{"compound": "Nb1 O1", "space_group": "Pm-3m, #221", "method": "DFT-PBEsol", "cell volume (6 atoms) [Å³]": 73.62}
{"compound": "P5 S3 Zn1", "space_group": "P-1, #2", "method": "r2SCAN+rVV10", "unit cell volume (Z = 8) [Å³]": 1480}
{"compound": "wurtzite ZnS", "space_group": "P63mc, #186", "method": "DFT-PBEsol", "unit cell volume (Z = 2) [Å³]": 76.98, "volume per atom [Å³]": 19.25}
{"compound": "delta′-Ti2N", "method": "DFT-HSE06", "cell volume [Å³]": 148.5, "number of formula units Z": 4}